| Formula | Symmetry | Method | Result |
|---|---|---|---|
| HfTa2Ga | Cmcm | r²SCAN | Fermi-level density of states g(EF) in the presence of SOC 0.86 per eV per atom |
| Fr2CuAmBr6 | Fm-3m | r²SCAN+rVV10 | Fermi-level density of states g(EF) in the presence of SOC 0.41 per eV per atom |
| Ca4RhBi | C2/c | r²SCAN | Fermi-level density of states g(EF) in the presence of SOC 0.40 per eV per atom |
| ScHfNb | P4/nmm | r²SCAN | Fermi-level density of states g(EF) in the presence of SOC 0.94 per eV per atom; cohesive energy per atom with spin-orbit coupling (SOC) 5.39 eV atom⁻¹ |
| K2LuIrO6 | Fm-3m | r²SCAN | Fermi-level density of states g(EF) in the presence of SOC 0.44 per eV per atom; cohesive energy per atom with spin-orbit coupling (SOC) 4.83 eV atom⁻¹ |
| PbYbCuSe3 | Pnma | r²SCAN | Fermi-level density of states g(EF) in the presence of SOC 0.80 per eV per atom |
| Ti2NiIrCu2Ga2 | P-4m2 | r²SCAN | Fermi-level density of states g(EF) in the presence of SOC 0.61 per eV per atom |
| RuPdZnSn | Pmmm | r²SCAN | Fermi-level density of states g(EF) in the presence of SOC 0.38 per eV per atom |
| Zr3PdAu2Al3 | P-62m | r²SCAN | Fermi-level density of states g(EF) in the presence of SOC 0.33 per eV per atom |
| HfNiSi3 | Cmmm | r²SCAN | Fermi-level density of states g(EF) in the presence of SOC 0.18 per eV per atom; cohesive energy per atom with spin-orbit coupling (SOC) 5.44 eV atom⁻¹ |
| Ni2Pd6Au3 | P-1 | r²SCAN | Fermi-level density of states g(EF) in the presence of SOC 0.60 per eV per atom |
| MgAu8 | I4/mmm | r²SCAN | Fermi-level density of states g(EF) in the presence of SOC 0.33 per eV per atom |
| Mg2PtSn2 | P-1 | r²SCAN | Fermi-level density of states g(EF) in the presence of SOC 0.35 per eV per atom |
| Ca3Rh4Sb4 | Immm | r²SCAN | Fermi-level density of states g(EF) in the presence of SOC 0.66 per eV per atom |
| CaY3Au2 | Pmc2_1 | r²SCAN | Fermi-level density of states g(EF) in the presence of SOC 0.86 per eV per atom |
| Li2MgPb | Fm-3m | r²SCAN | Fermi-level density of states g(EF) in the presence of SOC 0.22 per eV per atom |
| MgNi2Bi4 | Cmcm | r²SCAN+rVV10 | Fermi-level density of states g(EF) in the presence of SOC 0.46 per eV per atom |
| CrTa4Te4 | Pbam | r²SCAN+rVV10 | Fermi-level density of states g(EF) in the presence of SOC 0.31 per eV per atom |
| Cr2PdAu8 | Immm | r²SCAN | Fermi-level density of states g(EF) in the presence of SOC 0.32 per eV per atom |
| Ba4InBi8 | Pmm2 | r²SCAN+rVV10 | Fermi-level density of states g(EF) in the presence of SOC 0.39 per eV per atom |
| MgPt9Ga2 | P4/mmm | r²SCAN | Fermi-level density of states g(EF) in the presence of SOC 0.74 per eV per atom |
| La3Ir4Ga2 | C2/m | r²SCAN | Fermi-level density of states g(EF) in the presence of SOC 0.60 per eV per atom |
| La6Ru2IrAu | R3 | r²SCAN | Fermi-level density of states g(EF) in the presence of SOC 0.49 per eV per atom |
| Sc7Sn | Fm-3m | r²SCAN | Fermi-level density of states g(EF) in the presence of SOC 0.71 per eV per atom |